Na3BO3 (P21/c), electrons by r2SCAN + SOC -> 600 K Seebeck coefficient when doped to 1e+18 carriers per cubic centimeter -498 μV K⁻¹, 600 K Seebeck coefficient when doped to 1e+19 carriers per cubic centimeter -302 μV K⁻¹, 600 K Seebeck coefficient when doped to 1e+20 carriers per cubic centimeter -127 μV K⁻¹
ordered CuAlTe<sub>1.5</sub>Se<sub>0.5</sub> (C2, monoclinic), p-type carriers by r2SCAN + SOC -> 600 K Seebeck coefficient when doped to 1e+18 carriers per cubic centimeter 579 μV K⁻¹, 600 K Seebeck coefficient when doped to 1e+19 carriers per cubic centimeter 384 μV K⁻¹, 600 K Seebeck coefficient when doped to 1e+20 carriers per cubic centimeter 211 μV K⁻¹, 600 K Seebeck coefficient when doped to 1e+21 carriers per cubic centimeter 97 μV K⁻¹
C10H18CaO5 (P-1), electrons by r2SCAN + SOC (remark: The electrons are so heavy that they may hop rather than move in bands, which the calculation assumes) -> 600 K Seebeck coefficient when doped to 1e+18 carriers per cubic centimeter -752 μV K⁻¹, 600 K Seebeck coefficient when doped to 1e+19 carriers per cubic centimeter -554 μV K⁻¹, 600 K Seebeck coefficient when doped to 1e+20 carriers per cubic centimeter -355 μV K⁻¹, 600 K Seebeck coefficient when doped to 1e+21 carriers per cubic centimeter -151 μV K⁻¹
Ta<sub>2</sub>Li<sub>16</sub>ON<sub>8</sub> (R-3, rhombohedral), p-type carriers by HSE06 + SOC -> 600 K Seebeck coefficient when doped to 1e+18 carriers per cubic centimeter 818 μV K⁻¹, 600 K Seebeck coefficient when doped to 1e+19 carriers per cubic centimeter 619 μV K⁻¹, 600 K Seebeck coefficient when doped to 1e+20 carriers per cubic centimeter 421 μV K⁻¹, 600 K Seebeck coefficient when doped to 1e+21 carriers per cubic centimeter 222 μV K⁻¹
AuTe2Cl (Cmcm), conduction electrons by HSE06 + SOC -> 600 K Seebeck coefficient when doped to 1e+18 carriers per cubic centimeter 8 μV K⁻¹, 600 K Seebeck coefficient when doped to 1e+20 carriers per cubic centimeter -19 μV K⁻¹, 600 K Seebeck coefficient when doped to 1e+21 carriers per cubic centimeter -90 μV K⁻¹
MgGaAlTe4 (I-4), electrons by r2SCAN + SOC -> 600 K Seebeck coefficient when doped to 1e+18 carriers per cubic centimeter -461 μV K⁻¹, 600 K Seebeck coefficient when doped to 1e+19 carriers per cubic centimeter -267 μV K⁻¹, 600 K Seebeck coefficient when doped to 1e+20 carriers per cubic centimeter -109 μV K⁻¹, 600 K Seebeck coefficient when doped to 1e+21 carriers per cubic centimeter -67 μV K⁻¹
ThSiSe (I4/mmm), holes by r2SCAN + SOC (remark: The undoped crystal's own electrons and holes change the coefficient by 10 μV/K or more up to 10²⁰ per cm³ at 300 K, up to 10²¹ at 600 K and up to 10²¹ at 900 K, and the second set's often at heavier doping and lower temperature too. Those values hang on the overlap, and on giving electrons and holes the same relaxation time. r2SCAN can close a real gap. HSE06 gives these bands no gap) -> 600 K Seebeck coefficient when doped to 1e+20 carriers per cubic centimeter 38 μV K⁻¹, 600 K Seebeck coefficient when doped to 1e+21 carriers per cubic centimeter 45 μV K⁻¹
BiInSe<sub>3</sub> (bismuth indium selenide) (R3m, rhombohedral), electron carriers by HSE06 + SOC -> 600 K Seebeck coefficient when doped to 1e+18 carriers per cubic centimeter -421 μV K⁻¹, 600 K Seebeck coefficient when doped to 1e+19 carriers per cubic centimeter -233 μV K⁻¹, 600 K Seebeck coefficient when doped to 1e+20 carriers per cubic centimeter -104 μV K⁻¹
Ca<sub>2</sub>MgWN<sub>4</sub> (calcium magnesium tungsten nitride) (Pmn2<sub>1</sub>, orthorhombic), electron carriers by HSE06 + SOC -> 600 K Seebeck coefficient when doped to 1e+18 carriers per cubic centimeter -683 μV K⁻¹, 600 K Seebeck coefficient when doped to 1e+19 carriers per cubic centimeter -485 μV K⁻¹, 600 K Seebeck coefficient when doped to 1e+20 carriers per cubic centimeter -288 μV K⁻¹, 600 K Seebeck coefficient when doped to 1e+21 carriers per cubic centimeter -107 μV K⁻¹
BiSr<sub>2</sub>SbO<sub>6</sub> (C2/m, monoclinic), p-type carriers by HSE06 + SOC -> 600 K Seebeck coefficient when doped to 1e+18 carriers per cubic centimeter 682 μV K⁻¹, 600 K Seebeck coefficient when doped to 1e+19 carriers per cubic centimeter 484 μV K⁻¹, 600 K Seebeck coefficient when doped to 1e+20 carriers per cubic centimeter 288 μV K⁻¹, 600 K Seebeck coefficient when doped to 1e+21 carriers per cubic centimeter 107 μV K⁻¹
ordered Ba<sub>0.5</sub>Ca<sub>0.5</sub>SO<sub>4</sub> (P-3m1, trigonal), p-type carriers by HSE06 + SOC -> 600 K Seebeck coefficient when doped to 1e+18 carriers per cubic centimeter 761 μV K⁻¹, 600 K Seebeck coefficient when doped to 1e+19 carriers per cubic centimeter 562 μV K⁻¹, 600 K Seebeck coefficient when doped to 1e+20 carriers per cubic centimeter 365 μV K⁻¹, 600 K Seebeck coefficient when doped to 1e+21 carriers per cubic centimeter 180 μV K⁻¹
Ca<sub>5</sub>Ge<sub>3</sub>O<sub>11</sub> (P-1, triclinic), electron carriers by HSE06 + SOC -> 600 K Seebeck coefficient when doped to 1e+18 carriers per cubic centimeter -484 μV K⁻¹, 600 K Seebeck coefficient when doped to 1e+19 carriers per cubic centimeter -289 μV K⁻¹, 600 K Seebeck coefficient when doped to 1e+20 carriers per cubic centimeter -118 μV K⁻¹
CsCuS<sub>4</sub> (cesium copper sulfide) (P2<sub>1</sub>2<sub>1</sub>2<sub>1</sub>, orthorhombic), electron carriers by r2SCAN + SOC -> 600 K Seebeck coefficient when doped to 1e+18 carriers per cubic centimeter -785 μV K⁻¹, 600 K Seebeck coefficient when doped to 1e+19 carriers per cubic centimeter -587 μV K⁻¹, 600 K Seebeck coefficient when doped to 1e+20 carriers per cubic centimeter -388 μV K⁻¹, 600 K Seebeck coefficient when doped to 1e+21 carriers per cubic centimeter -184 μV K⁻¹
Ba<sub>2</sub>MgBi<sub>2</sub> intermetallic (Cmc2<sub>1</sub>, orthorhombic), electron carriers by HSE06 + SOC -> 600 K Seebeck coefficient when doped to 1e+18 carriers per cubic centimeter -399 μV K⁻¹, 600 K Seebeck coefficient when doped to 1e+19 carriers per cubic centimeter -238 μV K⁻¹, 600 K Seebeck coefficient when doped to 1e+20 carriers per cubic centimeter -109 μV K⁻¹
In6WO12 (R-3), electrons by r2SCAN + SOC -> 600 K Seebeck coefficient when doped to 1e+18 carriers per cubic centimeter -418 μV K⁻¹, 600 K Seebeck coefficient when doped to 1e+19 carriers per cubic centimeter -226 μV K⁻¹, 600 K Seebeck coefficient when doped to 1e+20 carriers per cubic centimeter -74 μV K⁻¹
Ba3Mg2Cu2Sb4 (P-3m1), holes by HSE06 + SOC -> 600 K Seebeck coefficient when doped to 1e+18 carriers per cubic centimeter 380 μV K⁻¹, 600 K Seebeck coefficient when doped to 1e+19 carriers per cubic centimeter 207 μV K⁻¹, 600 K Seebeck coefficient when doped to 1e+20 carriers per cubic centimeter 80 μV K⁻¹